DFT results

Crystal, Symmetry, Functional, Remark, Result
corundum-type indium oxide, "R-3c, No. 167", LDA, -, volume of the unit cell (hexagonal axes) 376.9 Å³; number of formula units Z 6
copper(I) tetracyanoborate, "P-43m, No. 215", PET-MAD-S 1.6+D3(BJ) (machine-learned potential), -, cell volume (10 atoms) 154.9 Å³; volume per atom 15.49 Å³
MoRu2, "C2/m, No. 12", OFR2, -, volume of the unit cell 168.7 Å³; number of formula units Z 4
In2SbAlAs4, "R3m, No. 160", HSE06, -, unit cell volume (hexagonal axes) 671.0 Å³; number of formula units Z 3
Bi2Th2O6Se, "Pnnm, No. 58", HSE06, -, cell volume V (Z = 2) 363.9 Å³
LaCe3O4, "Pm-3m, No. 221", r2SCAN+U, -, unit cell volume (Z = 1) 131.6 Å³
HfTiMn2Cu8Ga4, I4/mmm, PET-OMat-S (machine-learned potential), -, volume of the unit cell 440.2 Å³; number of formula units Z 2
RbBeP, "P6_3/mmc, No. 194", r²SCAN, -, cell volume (Z = 2) 134.7 Å³; volume per atom 22.44 Å³
ZrPt5Sb, P4/mmm, r²SCAN, -, volume of the conventional unit cell 124.0 Å³; number of formula units Z 1; volume per atom 17.72 Å³
Mn2HgSeTe2, "P3m1, No. 156", PBEsol, not the ground state, volume of the conventional unit cell 177.5 Å³; number of formula units Z 1; volume per atom 29.59 Å³
Ag2PdO2, "Immm, No. 71", r²SCAN, -, volume of the conventional unit cell (Z = 2) 136.4 Å³; volume per atom 13.64 Å³
MgAgCu2, "I-4m2, No. 119", rSCAN, -, conventional cell volume 115.6 Å³; number of atoms in the cell 8